Computed values

According to WC, CaCdMg2O4 (Cmmm) (remark: doubtful: it includes the strain energy of another functional's geometry) has a mixing energy relative to Mg3CdO4 and Ca3CdO4 in the Cmmm structure of 91.53 meV per atom.